First-principles data

Sr5Ta4O15 in P-3m1, free holes
functional: r²SCAN + SOC
maximum power factor divided by relaxation time at 300 K: 4.1 ×10¹⁰ W/(m K² s)
maximum power factor divided by relaxation time at 600 K: 13 ×10¹⁰ W/(m K² s)
maximum power factor divided by relaxation time at 900 K: 21 ×10¹⁰ W/(m K² s)

Zr3O3N2 in Cm, free holes
functional: r²SCAN + SOC
maximum power factor divided by relaxation time at 300 K: 22 ×10¹⁰ W/(m K² s)
maximum power factor divided by relaxation time at 600 K: 28 ×10¹⁰ W/(m K² s)
maximum power factor divided by relaxation time at 900 K: 28 ×10¹⁰ W/(m K² s)

Cu2CdGeSe3S in Cm, CB electrons
functional: r²SCAN + SOC
remark: The undoped crystal's own electrons and holes change the coefficient by 10 μV/K or more up to 10¹⁸ per cm³ at 600 K and up to 10¹⁹ at 900 K, and the second set's often at heavier doping and lower temperature too. Those values hang on the gap, and on giving electrons and holes the same relaxation time. r2SCAN usually makes a gap too narrow. HSE06 gives these bands a gap of 0.97 eV
maximum PF/τ at 300 K with a Seebeck coefficient of at least 100 μV/K in magnitude: 0.94 ×10¹⁰ W/(m K² s)
maximum PF/τ at 600 K with a Seebeck coefficient of at least 100 μV/K in magnitude: 2.9 ×10¹⁰ W/(m K² s)

AgAl3As2Se2 in P-4m2, CB electrons
functional: HSE06 + SOC
maximum power factor divided by relaxation time at 300 K: 6.2 ×10¹⁰ W/(m K² s)
maximum power factor divided by relaxation time at 600 K: 26 ×10¹⁰ W/(m K² s)
maximum power factor divided by relaxation time at 900 K: 55 ×10¹⁰ W/(m K² s)

BeP2 (beryllium diphosphide) in P21/c, free holes
functional: r²SCAN + SOC
maximum power factor divided by relaxation time at 300 K: 11 ×10¹⁰ W/(m K² s)
maximum power factor divided by relaxation time at 600 K: 23 ×10¹⁰ W/(m K² s)
maximum power factor divided by relaxation time at 900 K: 35 ×10¹⁰ W/(m K² s)

Ca2YNbO6 in P21/c, free holes
functional: r²SCAN + SOC
maximum power factor divided by relaxation time at 300 K: 18 ×10¹⁰ W/(m K² s)

BaSrMgAs2 in Cmc21, holes
functional: HSE06 + SOC
maximum PF/τ at 300 K with a Seebeck coefficient of at least 100 μV/K in magnitude: 6.0 ×10¹⁰ W/(m K² s)

strontium fluorapatite (Sr5(PO4)3F), free holes
functional: r²SCAN + SOC
remark: The holes are so heavy that they may hop rather than move in bands, which the calculation assumes
maximum power factor divided by relaxation time at 300 K: 4.6 ×10¹⁰ W/(m K² s)
maximum power factor divided by relaxation time at 600 K: 5.2 ×10¹⁰ W/(m K² s)
maximum power factor divided by relaxation time at 900 K: 4.8 ×10¹⁰ W/(m K² s)

Sc3AlO6 in R-3, CB electrons
functional: r²SCAN + SOC
maximum power factor divided by relaxation time at 300 K: 12 ×10¹⁰ W/(m K² s)
maximum power factor divided by relaxation time at 600 K: 24 ×10¹⁰ W/(m K² s)
maximum power factor divided by relaxation time at 900 K: 29 ×10¹⁰ W/(m K² s)

Sr2CaP4 in Fdd2, CB electrons
functional: HSE06 + SOC
maximum power factor divided by relaxation time at 300 K: 11 ×10¹⁰ W/(m K² s)
maximum power factor divided by relaxation time at 600 K: 28 ×10¹⁰ W/(m K² s)
maximum power factor divided by relaxation time at 900 K: 41 ×10¹⁰ W/(m K² s)

Ge2TeSe in R3m, CB electrons
functional: HSE06 + SOC
maximum power factor divided by relaxation time at 300 K: 14 ×10¹⁰ W/(m K² s)
maximum power factor divided by relaxation time at 600 K: 40 ×10¹⁰ W/(m K² s)
maximum power factor divided by relaxation time at 900 K: 72 ×10¹⁰ W/(m K² s)

GeSbTe3 in R-3, free holes
functional: HSE06 + SOC
maximum power factor divided by relaxation time at 300 K: 10 ×10¹⁰ W/(m K² s)
maximum power factor divided by relaxation time at 600 K: 25 ×10¹⁰ W/(m K² s)
maximum power factor divided by relaxation time at 900 K: 39 ×10¹⁰ W/(m K² s)

BaGaAsO in P63mc, CB electrons
functional: r²SCAN + SOC
maximum power factor divided by relaxation time at 300 K: 8.1 ×10¹⁰ W/(m K² s)
maximum power factor divided by relaxation time at 600 K: 16 ×10¹⁰ W/(m K² s)
maximum power factor divided by relaxation time at 900 K: 24 ×10¹⁰ W/(m K² s)

matlockite-type SrClF in P4/nmm, electrons
functional: r²SCAN + SOC
maximum PF/τ at 900 K with a Seebeck coefficient of at least 100 μV/K in magnitude: 17 ×10¹⁰ W/(m K² s)

SbB2O4F in P32, holes
functional: r²SCAN + SOC
maximum power factor divided by relaxation time at 300 K: 12 ×10¹⁰ W/(m K² s)
maximum power factor divided by relaxation time at 600 K: 22 ×10¹⁰ W/(m K² s)
maximum power factor divided by relaxation time at 900 K: 27 ×10¹⁰ W/(m K² s)

PbZrO3 (PZO) in Imma, free holes
functional: r²SCAN + SOC
maximum PF/τ at 300 K with a Seebeck coefficient of at least 100 μV/K in magnitude: 9.0 ×10¹⁰ W/(m K² s)